First-principles data

crystal	symmetry	theory	remark	result
VFe5Si2	P4/mmm	GGA-PBE	-	total spin moment 4.8 μB/formula unit
Cu9Co8Se16	I-42m	GGA-PBEsol	-	net magnetic moment 0.00 μB per formula unit
YNi6Sn6	P6/mmm	r²SCAN	-	net moment 0.00 μB/formula unit
MnNi2Pd2Cu3	P4mm	r²SCAN	another spin order may be lower	total magnetic moment per formula unit 4.77 μB
Be2SiO4	I-4	r²SCAN	-	magnetic moment per formula unit 0.00 μB
Bi2Mn3Se6	C222	r2SCAN+rVV10	-	net magnetic moment 5.00 μB per formula unit
P4O10	R3	r²SCAN	-	net magnetic moment per f.u. 0.00 μB
Pt5Ag	P-3m1	r²SCAN	the magnetic order is undecided	magnetic moment per formula unit 0.91 μB
TaNbCo4	F-43m	GGA-PBE	doubtful	net magnetic moment 0.00 μB per formula unit
Th2Au	I4/mcm	r²SCAN	-	total magnetic moment per formula unit 0.00 μB
HfFe2Al	Fm-3m	GGA-PBEsol	other calculations of this phase find no net moment	total spin moment 0.89 μB per formula unit
UCuSb2	P4/nmm	optB86b-vdW+SOC	another spin order may be lower	magnetic moment 1.84 μB/formula unit
Si3P4	Pnma	r2SCAN+rVV10	-	magnetic moment 0.00 μB/formula unit
beta-USi2	-	r²SCAN	-	total spin moment 0.00 μB/formula unit
Pd3Bi2S2	C2/m	r2SCAN+rVV10	-	total magnetic moment 0.00 μB/formula unit
CsRbPtC2	P-3m1	r2SCAN+rVV10	-	net moment 0.00 μB/formula unit
AlSb	F-43m	r²SCAN	-	net magnetic moment 0.00 μB per formula unit
orthorhombic CoSe2	-	r²SCAN	-	total magnetic moment 1.00 μB per formula unit
Co2VSiGe	Cmcm	GGA-PBEsol	-	net magnetic moment 0.39 μB per formula unit
Ba3Pt	P-3m1	r2SCAN+rVV10	-	net magnetic moment 0.07 μB per formula unit
IrBe2Al	Fm-3m	GGA-PBE	-	total magnetic moment 0.00 μB/formula unit
VPd7	I4/mmm	r²SCAN	-	net magnetic moment per f.u. 0.00 μB
Mn2B2Ge	Cmmm	r²SCAN	another spin order may be lower	magnetic moment 3.91 μB/formula unit
BaSrCrBiSe6	F-43m	SCAN	another spin order may be lower	total spin moment 3.15 μB per formula unit